First-principles data

Task: estimate the rev-vdW-DF2 result for Sn4AsS2Cl in Pm.
Answer: unit cell volume 208.8 Å³ and number of atoms in the cell 8

Q: What does DFT-PBE give for SbAl2PAs2 in Imm2?
A: The volume of the unit cell (12 atoms) is 311.3 Å³.

Task: estimate the SevenNet-l3i5 (machine-learned potential) result for Au2Se3 (gold(III) selenide) in Fdd2.
Answer: volume of the conventional unit cell (Z = 8) 989.9 Å³

Task: estimate the MACE-MPA-0 (machine-learned potential) result for La2Ni2O5 in Pbam.
Answer: cell volume V 234.4 Å³ and number of formula units Z 2

Task: estimate the DFT-r2SCAN result for magnesium aluminum boride (MgAl3B2) in P3m1.
Answer: unit cell volume (Z = 2) 158.4 Å³

Task: estimate the DFT-HSE06 result for CsNaTeSe in P3m1.
Answer: unit-cell volume 163.4 Å³ and number of formula units Z 1

Q: What does DFT-r2SCAN give for rubidium copper indium chloride (Rb2CuInCl6) in Fm-3m?
A: The unit cell volume is 1030 Å³ and the number of atoms in the cell is 40.

Task: estimate the r2SCAN+U result for calcium magnesium manganese chloride (CaMgMnCl6) in P42nm.
Answer: volume of the conventional unit cell (18 atoms) 437.6 Å³ and volume per atom 24.31 Å³

Task: estimate the rev-vdW-DF2 result for cubic ReO3 in Pm-3m.
Answer: volume of the conventional unit cell 54.22 Å³, number of atoms in the cell 4 and volume per atom 13.55 Å³

Task: estimate the WC result for YIn2N3 in P-3m1.
Answer: unit cell volume (6 atoms) 80.03 Å³

Task: estimate the r2SCAN+U+rVV10 result for FePdSbO5 in P-1.
Answer: unit cell volume 907.2 Å³ and number of atoms in the cell 80

Task: estimate the r2SCAN+rVV10 result for indium tin antimonide (InSn2Sb) in I-42d.
Answer: unit cell volume (16 atoms) 563.5 Å³

Task: estimate the MACE-MPA-0 (machine-learned potential) result for yttrium cobalt telluride (Y3CoTe) in P21/m.
Answer: unit-cell volume 260.7 Å³ and number of atoms in the cell 10

Q: What does EAM (force field) give for TaW2Ti in Imm2?
A: The volume of the conventional unit cell is 134.1 Å³ and the number of formula units Z is 2.

Q: What does r2SCAN+rVV10 give for calcium telluride (CaTe3) in Im-3m?
A: The unit cell volume is 260.0 Å³ and the number of formula units Z is 2.

Q: What does PET-MAD-S 1.6 (machine-learned potential) give for AlB2 in P6/mmm?
A: The volume of the unit cell is 25.10 Å³ and the number of atoms in the cell is 3.

Q: What does DFT (LDA) give for magnesium zinc oxide (MgZn3O4) in C2/m?
A: The unit cell volume is 148.2 Å³, the number of formula units Z is 2 and the volume per atom is 9.263 Å³.

Task: estimate the DFT-r2SCAN result for sodium copper gold oxide (NaCu2AuO4) in P42/mmc.
Answer: volume of the conventional unit cell 174.1 Å³, number of atoms in the cell 16 and volume per atom 10.88 Å³

Task: estimate the DFT-r2SCAN result for NbNiGe in P4/nmm.
Answer: cell volume V (6 atoms) 85.49 Å³ and volume per atom 14.25 Å³

Q: What does DFT-HSE06 give for In2AlGaAs2Sb2 in Pm?
A: The unit cell volume is 229.2 Å³ and the number of formula units Z is 1.

Q: What does DFT-r2SCAN give for BeO (beryllium oxide) in F-43m?
A: The volume of the conventional unit cell is 54.93 Å³, the number of formula units Z is 4 and the volume per atom is 6.866 Å³.

Q: What does DFT-PBEsol give for Sn9P8S in I4/mmm?
A: The cell volume (36 atoms) is 761.4 Å³.

Q: What does DFT-r2SCAN give for NbPtAl2 in P4/mmm?
A: The unit cell volume (Z = 1) is 62.00 Å³.

Q: What does optB86b-vdW give for zirconium molybdenum sulfide (ZrMoS4) in Cm?
A: The unit cell volume (12 atoms) is 233.9 Å³ and the volume per atom is 19.49 Å³.